{"formula": "cubic ordered Sc0.25Ga0.75N", "sg": "Pm-3m", "xc": "rSCAN", "volume of the unit cell [Å³]": 79.71, "number of atoms in the cell": 8}
{"formula": "orthorhombic MgCdS2O8", "sg": "Amm2", "xc": "r2SCAN", "conventional cell volume [Å³]": 282.0, "number of formula units Z": 2, "volume per atom [Å³]": 11.75}